r2SCAN predicts that Pb5SnSe6 (P2/m) has a cell volume (12 atoms) of 349.6 Å³.

optB86b-vdW predicts that orthorhombic CuSnF8 (#65) has a cell volume of 289.4 Å³, a number of formula units Z of 2 and a volume per atom of 14.47 Å³.

PBEsol predicts that SnGe3 (P3m1) has a cell volume of 102.8 Å³ and a number of formula units Z of 1.

r²SCAN+rVV10 predicts that triclinic C10H11BrN4 (#2) has a cell volume (Z = 2) of 525.7 Å³.